First-principles data

r2SCAN+rVV10 gives BiSbTe3 in P2/m a vibrational entropy S_vib at T = 50 K of 55.0 J/(mol K), a vibrational entropy S_vib at T = 100 K of 121.0 J/(mol K), a vibrational entropy S_vib at T = 200 K of 201.5 J/(mol K), a vibrational entropy S_vib at T = 298 K of 250.0 J/(mol K), a vibrational entropy S_vib at T = 600 K of 336.5 J/(mol K) and a vibrational entropy S_vib at T = 1000 K of 400.0 J/(mol K).
r²SCAN predicts that MgPtTeO₆ in P4₂nm, no. 102 has a vibrational entropy S_vib at T = 50 K of 5.4 J/(mol K), a vibrational entropy S_vib at T = 100 K of 27.9 J/(mol K), a vibrational entropy S_vib at T = 200 K of 85.5 J/(mol K), a vibrational entropy S_vib at T = 298 K of 141.3 J/(mol K), a vibrational entropy S_vib at T = 600 K of 270.0 J/(mol K) and a vibrational entropy S_vib at T = 1000 K of 378.0 J/(mol K).